Calculated properties

Crystal; Symmetry; System; Theory; Result; experimental value
tetragonal Rh5AuGa4 intermetallic; P4/mmm; -; r²SCAN; "interband ε2 at 0.5 eV 42; interband ε2 at 0.75 eV 30; interband ε2 at 1 eV 31; interband ε2 at 1.25 eV 26; interband ε2 at 1.5 eV 22; interband ε2 at 2 eV 18"; -
cubic Sc2O3; -; -; HSE; calculated bandgap 5.7 eV; band gap = 6.0 eV (approximate)
trigonal silver gallium aluminum oxide (Ag2GaAlO4); P-3m1; -; r²SCAN; "high-frequency dielectric constant ε∞ 5.45; ionic permittivity 4.89; refractive index 2.33; refractive index anisotropy (Δn) 0.098; reflectivity below the band gap 0.160; electronic part of the polarisability (αel) 13.1 Å³ per formula unit"; -
tetragonal thallium zirconium tantalum oxide (TlZrTaO6); P4_2nm; -; HSE; "calculated direct band gap 3.32 eV; bandgap calculated with spin–orbit coupling (SOC) 3.34 eV; calculated minimum direct band gap with spin-orbit coupling 3.34 eV"; -
Ba5Sr4Ca3; P-1; -; r²SCAN; "stiffness matrix element C24 -0.4 GPa; stiffness matrix element C25 -0.2 GPa; stiffness matrix element C26 -1.2 GPa; stiffness matrix element C34 -1.0 GPa; stiffness matrix element C35 -0.5 GPa; stiffness matrix element C36 -2.5 GPa"; -
L12 Pt3In; Pm-3m; T = 600 K; r²SCAN; "frequency at which the normalised accumulated lattice thermal conductivity reaches 50% 54 cm-1; frequency at which the normalised accumulated lattice thermal conductivity reaches 90% 120 cm-1"; -
tetragonal barium copper gold oxide (Ba2CuAuO4); P4/mmm; -1% biaxial strain parallel to (100); HSE; average volume per atom 17 A^3/atom; -
SrHf0.5Zr0.5O3/barium stannate on BaSnO3(001); -; -; a dielectric-dependent hybrid+SOC; "VBO (SrHf0.5Zr0.5O3 − BaSnO3) -0.008 eV; calculated band gap of SrHf0.5Zr0.5O3 6.157 eV; calculated band gap of BaSnO3 3.031 eV"; -
monoclinic Ca3La2Au2 intermetallic; C2/m; -; r²SCAN; density of states at the Fermi energy including spin-orbit interaction 0.79 per eV per atom; -
Sr2CuO2Br; R-3m; self-trapped hole; r²SCAN; "trapping energy 0.50 eV; energy level above the valence band maximum 1.11 eV; lattice deformation energy 0.61 eV; activation energy for hopping 0.14 eV"; -
orthorhombic Mg5In3 intermetallic; Cmmm; -; r²SCAN; "In-5s N(EF) per eV per In atom 0.085; In-5p N(EF) per eV per In atom 0.53"; -
BaCaMgAsP; Cmc21; -; r2SCAN+rVV10; bulk modulus K 46 GPa; -
VRuRhGe; I-4m2; -; r2SCAN+SOC; "μ_orb of V (spins ∥ c) 0.007 μB; μ_orb of Ru (spins ∥ c) 0.001 μB; μ_orb of Rh (spins ∥ c) -0.001 μB; μ_orb of V (spins ∥ a) 0.000 μB; μ_orb of Ru (spins ∥ a) 0.003 μB; μ_orb of Rh (spins ∥ a) -0.003 μB"; -
monoclinic Ti2CuAu2 intermetallic; C2/m; -; r²SCAN; maximum local spin magnetic moment μ_spin within a sphere 0.70 μB; -
tetragonal LaMgAu2Ga intermetallic; I-4m2; -; r²SCAN; "magnitude of CQ(Mg) 4.62 MHz; highest Mg NQR frequency 1.39 MHz; Vzz(Ga) -2.84 ×10²¹ V/m²; electric field gradient asymmetry η at the gallium nucleus 0.00; magnitude of CQ(Ga) 11.7 MHz; highest Ga NQR frequency 5.86 MHz"; -
tetragonal K5CoPoO2; P4/mmm; -; r2SCAN+rVV10; "electron eff. mass (ab plane) 0.87 m₀; conduction-band effective mass along c 0.94 m₀"; -